First-principles data

[HSE06] Ag4RuO5 (P-1): net magnetic moment μ = 0.00 μB per atom
[PBEsol] tetragonal ZnRh2Si (P4/mmm): V/N = 12.9 Å^3/atom